Calculated properties

crystal & symmetry & method & net moment per formula unit [μB] \\
\hline
Ac3Cu2Ge4 & C2/m & r²SCAN & 0.00 \\